DFT results

Sn3SiGe4 (Amm2), +1% biaxial strain in the (100) plane by r2SCAN → maximum distance from Si to its first-shell neighbors 2.619 Å, out-of-plane strain ε_⊥ for the (100) orientation -0.541 %
Co3Ni3Ge2Si4 (Pm), at 4 GPa by r2SCAN → maximum distance from Si to its first-shell neighbors 2.682 Å, volume change -2.061 %
Ba3Ge2Si2 (Immm), at 3 GPa by r2SCAN → maximum distance from Si to its first-shell neighbors 2.446 Å, volume change -6.188 %